Calculated properties

We ran r²SCAN+rVV10 on half-Heusler MnPtBi and found that its unit cell volume is 256.6 Å³ and its number of formula units Z is 4. We ran HSE06 on orthorhombic KAgZnO₂ [No. 63] and found that its unit cell volume is 324.6 Å³ and its number of formula units Z is 4. When rhombohedral ScInSe₂ [No. 160] is calculated with PBEsol, the volume of the unit cell (hexagonal axes, Z = 3) is 291.6 Å³ and the volume per atom is 24.30 Å³. When monoclinic RbBiF₄ [No. 11] is calculated with r²SCAN, the volume of the conventional unit cell is 193.3 Å³ and the number of formula units Z is 2. When orthorhombic Li₃RuC₄ [No. 71] is calculated with MACE-MPA-0 (machine-learned potential) (remark: doubtful: it relaxed to a cell whose proportions differ from the given one's by over 8%), the cell volume V is 179.7 Å³ and the number of atoms in the cell is 16. When SrAu2AgGe [Imm2] is calculated with PBEsol, the volume of the conventional unit cell (10 atoms) is 214.8 Å³. When cubic Fr₂NaAsI₆ [No. 225] is calculated with r²SCAN+rVV10, the unit cell volume (Z = 4) is 1680 Å³. When BaPd2In3 [Cmcm] is calculated with r²SCAN, the unit cell volume is 581.0 Å³ and the number of formula units Z is 4.